{"compound": "Zr2NiRh intermetallic", "space_group": "Amm2", "method": "r²SCAN", "absorption of a small sphere in water (400 to 700 nm) [μm²/μm³]": 13, "absorption of a small sphere in water (700 to 1350 nm) [μm²/μm³]": 4.8}